Computed values

formula & symmetry & theory & remark & magnetic moment [μB per formula unit] \\
\hline
Al1 Cr1 H6 & R-3 & PBEsol & another spin order may be lower & 3.00 \\